Calculated properties

## Y3IrPdAl2Sn2 in Amm2
r2SCAN results
modulus of the aluminum nuclear quadrupole coupling e²Qq/h: 11.0 MHz
highest Al NQR frequency: 3.20 MHz
zz component of the Sn electric-field-gradient tensor in its principal axis system: -15.0 ×10²¹ V/m²
electric field gradient asymmetry η at the tin nucleus: 0.37